crystal	symmetry	theory	result
HgTl$_2$PbBr$_4$	C2/m, no. 12	PET-OMat-S (machine-learned potential)	volume of the unit cell (Z = 2) 595.4 Å³
In$_3$GaAs$_3$Sb	R3m, no. 160	r²SCAN+SOC	volume of the unit cell (hexagonal axes, 24 atoms) 686.0 Å³
Na$_2$Ga$_2$OSe$_3$	C2, no. 5	MACE-MPA-0+D3(BJ) (machine-learned potential)	volume of the unit cell (Z = 2) 347.7 Å³; volume per atom 21.73 Å³
AgHgO$_2$	C2/m, no. 12	r²SCAN	volume of the unit cell (8 atoms) 121.8 Å³
PtS$_2$	P$\bar{3}$m1, no. 164	LDA	volume of the unit cell (Z = 1) 49.16 Å³
Ag$_2$ZnSnS$_2$Te$_2$	Fmm2, no. 42	r²SCAN0+SOC	volume of the unit cell (Z = 4) 867.5 Å³
TaVO$_4$	P$\bar{4}$2$_1$m, no. 113	MACE-MPA-0 (machine-learned potential)	volume of the unit cell (Z = 2) 138.4 Å³
A15 Nb$_3$Ga	Pm$\bar{3}$n, no. 223	WC	volume of the unit cell (8 atoms) 135.0 Å³
Hg$_2$Cd$_3$Se$_5$	R3m, no. 160	SevenNet-0 (machine-learned potential)	volume of the unit cell (hexagonal axes) 909.5 Å³; number of atoms in the cell 30
InSnBr3	R-3	GGA-PBEsol	volume of the unit cell (hexagonal axes) 1110 Å³; number of formula units Z 6; volume per atom 37.00 Å³
CdHfO$_3$	R$\bar{3}$, no. 148	PET-OMAD-S (machine-learned potential)	volume of the unit cell (hexagonal axes, 30 atoms) 389.3 Å³; volume per atom 12.98 Å³
La$_3$Rh$_7$Au$_2$	R$\bar{3}$m, no. 166	r²SCAN	volume of the unit cell (hexagonal axes, 36 atoms) 672.8 Å³
AgAuS2	P42/mmc	HSE	volume of the unit cell 177.4 Å³; number of formula units Z 2
Pd$_8$CuAg$_2$	C2/m, no. 12	r²SCAN	volume of the unit cell 331.1 Å³; number of atoms in the cell 22
Ta$_8$Ga	Immm, no. 71	PET-MAD-S 1.6 (machine-learned potential)	volume of the unit cell 318.6 Å³; number of atoms in the cell 18
Be$_4$Zn$_4$S$_5$Se$_3$	R3m, no. 160	PET-OMAD-S (machine-learned potential)	volume of the unit cell (hexagonal axes) 852.1 Å³; number of formula units Z 3; volume per atom 17.75 Å³